RhCuCaO₄ (No. 74) by r2SCAN → degree of spin polarisation at the Fermi energy 100 %
Mn₇SbP₁₂O₄₈ (No. 1) by r2SCAN+U → degree of spin polarisation at the Fermi energy -98 %